Compound, Symmetry, System, Method, Remark, Result
rhombohedral bismuth, -, hole carriers, HSE06 + SOC, -, "highest power factor over relaxation time (with a coefficient of at least 100 microvolt per K, 300 K) 53 ×10¹⁰ W/(m K² s)"
Mg2MnO3, P-3m1, -, r2SCAN+U, -, nearest neighbours (Mg–O) 2.11 Å; nearest neighbours (Mn–O) 2.21 Å
Al0.54Si0.26Hf0.2O1.093N0.425 glass, -, -, r2SCAN with HSE06's shift, a learned potential made the glass, calculated Tauc gap 4.743 eV; refractive index at 633 nm 1.866
lithium niobate-type zinc metagermanate, -, "substitutional rhodium on the germanium site (Rh_{Ge}), 1-in-8 replacement", HISS, doubtful, calculated widest gap near the Fermi level 2.698 eV
zinc blende ZnS, -, complex of a vacancy on the sulfur sublattice and a vacancy on the zinc sublattice (V_{S}–V_{Zn}), HSE06 hybrid DFT, -, metastable transition level above valence band (+1/0) 0.19 eV; metastable transition level below conduction band (+1/0) 3.18 eV; metastable transition level above valence band (0/-1) 2.84 eV; metastable transition level below conduction band (0/-1) 0.53 eV; metastable transition level above valence band (-1/-2) 1.81 eV; metastable transition level below conduction band (-1/-2) 1.56 eV
Sr3B2S6, C2/c, "substitutional lithium on the strontium site (Li_{Sr}), 4e Wyckoff site, (x, y, z) = (0, 0.02, 0.25)", r2SCAN with HSE06 band edges, -, emission width at 300 K (electron capture at charge 0) 0.50 eV
Ba2(BO3)Br, P-3m1, "Br vacancy, in the growth that favours it most", r2SCAN with HSE06 band edges, -, formation energy with Fermi level at valence band top (charge +1) -2.79 eV; formation energy with Fermi level at valence band top (charge 0) 0.34 eV; formation energy with Fermi level at valence band top (charge -1) 4.70 eV; formation energy with Fermi level at valence band top (charge -2) 9.96 eV; formation energy with Fermi level at valence band top (charge -3) 15.30 eV
Co2Pd2Ni3, Cm, -, r2SCAN meta-GGA, -, density of states within about 0.2 eV of the Fermi level 0.886 states/eV per atom; spin polarisation near the Fermi level -72.30 %; largest spin moment on one atom 2.073 μB